DFT results

Compound  Space group  System  Theory  Remark  Specific surface energy [J m-2]
orthorhombic GeS  Pnma, No. 62  (100)-oriented surface, terminated by Ge over S  r²SCAN+rVV10  -  0.25
Bi2 O2 Se1  I4/mmm, No. 139  (001)-oriented surface  r²SCAN+rVV10  may be polar  1.68